Simulation summary

According to r²SCAN+U, CuMg<sub>30</sub>ZnO<sub>32</sub> (#47) has a volume of the conventional unit cell of 595.8 Å³ and a number of formula units Z of 1. According to PBEsol, HfZr<sub>3</sub>Ru<sub>4</sub>Sb<sub>4</sub> (#215) has a volume of the conventional unit cell of 245.8 Å³ and a number of atoms in the cell of 12. According to AM05, NaCl-type HgTe has a volume of the conventional unit cell of 218.0 Å³, a number of formula units Z of 4 and a volume per atom of 27.25 Å³. According to r2SCAN, Cr<sub>3</sub>PtN (#115) has a volume of the conventional unit cell of 61.90 Å³ and a number of atoms in the cell of 5. At the r²SCAN+D3(BJ)-ATM level, C<sub>6</sub>H<sub>12</sub>Se<sub>2</sub> (#2) shows a volume of the conventional unit cell of 419.3 Å³, a number of formula units Z of 2 and a volume per atom of 10.48 Å³. According to r2SCAN, Ce2RhSi3 (P6/mmm) has a volume of the conventional unit cell of 246.7 Å³, a number of formula units Z of 2 and a volume per atom of 20.56 Å³. At the MACE-MPA-0 (machine-learned potential) level, Ti<sub>2</sub>InN MAX phase shows a volume of the conventional unit cell (8 atoms) of 116.9 Å³. According to r2SCAN, Li<sub>3</sub>Nb<sub>2</sub>VCo<sub>3</sub>Al<sub>3</sub> (#9) has a volume of the conventional unit cell (Z = 4) of 620.8 Å³ and a volume per atom of 12.93 Å³. At the r2SCAN level, LiBaMg<sub>2</sub>AlSi<sub>3</sub>O<sub>10</sub>F<sub>2</sub> (#1) shows a volume of the conventional unit cell (20 atoms) of 237.6 Å³ and a volume per atom of 11.88 Å³. According to r2SCAN, Hg<sub>2</sub>ZnTe<sub>3</sub> (#156) has a volume of the conventional unit cell of 198.9 Å³ and a number of formula units Z of 1. According to r2SCAN, Y3Ni2Ir7 (R-3m) has a volume of the conventional unit cell (hexagonal axes, 36 atoms) of 602.6 Å³ and a volume per atom of 16.74 Å³. According to r²SCAN+rVV10, ZrPtSe<sub>2</sub>Te<sub>2</sub> (#8) has a volume of the conventional unit cell of 314.9 Å³, a number of formula units Z of 2 and a volume per atom of 26.24 Å³. According to HSE06, stannite-type CuMn2InSe4 (I-42m) has a volume of the conventional unit cell (16 atoms) of 405.3 Å³ and a volume per atom of 25.33 Å³. According to r2SCAN, Mg6SbPN2 (P4/mmm) has a volume of the conventional unit cell of 153.5 Å³ and a number of formula units Z of 1. At the SevenNet-0 (machine-learned potential) level, InAlO<sub>3</sub> (#155) shows a volume of the conventional unit cell (hexagonal axes, Z = 6) of 327.4 Å³ and a volume per atom of 10.91 Å³. At the r2SCAN level, TaNb<sub>3</sub>Ni<sub>2</sub> (#38) shows a volume of the conventional unit cell of 184.6 Å³, a number of atoms in the cell of 12 and a volume per atom of 15.39 Å³. At the rVV10 level, Hf3SSe5 (P31m) shows a volume of the conventional unit cell (Z = 1) of 228.0 Å³. At the PBEsol level, Fr<sub>8</sub>ZrTiTe<sub>8</sub> (#38) shows a volume of the conventional unit cell (36 atoms) of 1813 Å³. According to r²SCAN+rVV10, PbHfS<sub>3</sub> (#62) has a volume of the conventional unit cell of 455.6 Å³ and a number of atoms in the cell of 20. At the PBEsol level, zinc-blende ZnSe (F-43m) shows a volume of the conventional unit cell (Z = 4) of 179.0 Å³ and a volume per atom of 22.38 Å³. At the HSE06+D3 level, HfTe2I2 (P-1) shows a volume of the conventional unit cell (Z = 2) of 355.0 Å³. According to PBEsol, Y<sub>4</sub>Ir<sub>3</sub>Au (#123) has a volume of the conventional unit cell (Z = 1) of 160.9 Å³. According to HSE12s+SOC, YAgGa (#12) has a volume of the conventional unit cell (Z = 4) of 256.5 Å³. According to PET-MAD-S 1.6 (machine-learned potential), Ti<sub>3</sub>Si<sub>3</sub>N<sub>8</sub> (#6) has a volume of the conventional unit cell (14 atoms) of 167.2 Å³ and a volume per atom of 11.94 Å³. According to LDA, β-tin Ge (#141) has a volume of the conventional unit cell of 71.64 Å³ and a number of atoms in the cell of 4. At the r²SCAN+rVV10 level, NaTl<sub>2</sub>YCl<sub>6</sub> (#148) shows a volume of the conventional unit cell (hexagonal axes) of 844.2 Å³, a number of formula units Z of 3 and a volume per atom of 28.14 Å³. At the HSE06+D3 level, Lu5Ge3 (P63/mcm) shows a volume of the conventional unit cell of 353.3 Å³, a number of formula units Z of 2 and a volume per atom of 22.08 Å³. According to PET-OMAD-S (machine-learned potential), ScAgTe2 (P-421m) has a volume of the conventional unit cell (Z = 2) of 203.1 Å³. At the r²SCAN+rVV10 level, HfTe<sub>2</sub>S<sub>6</sub> (#12) shows a volume of the conventional unit cell of 437.9 Å³, a number of formula units Z of 2 and a volume per atom of 24.33 Å³. According to r²SCAN+rVV10, Y<sub>6</sub>Bi<sub>2</sub>Sb<sub>3</sub>Te (#12) has a volume of the conventional unit cell (Z = 2) of 720.0 Å³. According to r2SCAN, Ba<sub>6</sub>Y<sub>2</sub>Al<sub>4</sub>O<sub>15</sub> (#5) has a volume of the conventional unit cell (54 atoms) of 850.0 Å³ and a volume per atom of 15.74 Å³. According to PBEsol, MgBe2S3 (Cc) has a volume of the conventional unit cell (24 atoms) of 400.6 Å³.